Computed values

SrPd4BiAs2 (space group P4/mmm) was studied in r²SCAN, where its mean Bader basin volume (Sr) equals 18.1 Å³, its mean Bader basin volume (Pd) equals 20.5 Å³, its mean Bader basin volume (Bi) equals 22.2 Å³ and its mean Bader basin volume (As) equals 20.7 Å³.
As measured, Zr3Al (Pm-3m) has a Young's modulus of 135 GPa (L1_2). Within vdW-DF2, Zr3Al (space group Pm-3m) is found to have an isotropic shear modulus of 49.8 GPa, an isotropic Young's modulus of 127 GPa, an isotropic Poisson's ratio of 0.272, an elastic constant C11 of 136 GPa, an elastic constant C12 of 70.9 GPa and an elastic constant C13 of 70.9 GPa.
Within r²SCAN, monoclinic RhCu₁₁ (space group C2/m, No. 12) is found to have a volume of 11.7 Å³ per atom.
orthorhombic MgPd₂Au₈ (space group Immm, No. 71) was studied in r²SCAN, where its permittivity at 633 nm (ε1) equals -6.3 and its permittivity at 633 nm (ε2) equals 13.
Within r²SCAN, tetragonal La₃Zn₂In (space group P4/mmm, No. 123) is found to have a colour CIELAB (L*) of 83, a colour CIELAB (a*) of -6, a colour CIELAB (b*) of 1 and a colour CIELAB (C*) of 6.
Within r2SCAN+rVV10 with HSE06 band edges, a vacancy on the Te sublattice (VTe) in hexagonal cadmium(II) telluride (space group P6₄22, No. 181) (in the growth regime where the defect forms most readily) (remark: further charges may be stable) is found to have a formation energy with Fermi level at valence band top (charge +2) of -0.05 eV and a formation energy with Fermi level at valence band top (charge 0) of 1.73 eV.
Within r2SCAN with HSE06 band edges, Zn-site Li (LiZn) in tetragonal BeZnSi₂P₄ (space group I-4, No. 82) (in the growth regime where the defect forms most readily) is found to have a formation energy with Fermi level at valence band top (charge 0) of 1.59 eV and a formation energy with Fermi level at valence band top (charge -1) of 1.66 eV.
orthorhombic NiCo₂O₆ (space group Cmce, No. 64) was studied in r2SCAN+U+rVV10 (remark: has imaginary modes), where its most imaginary phonon frequency equals -28 cm-1, its highest phonon frequency equals 708 cm-1 and its highest longitudinal phonon frequency at gamma equals 708 cm-1.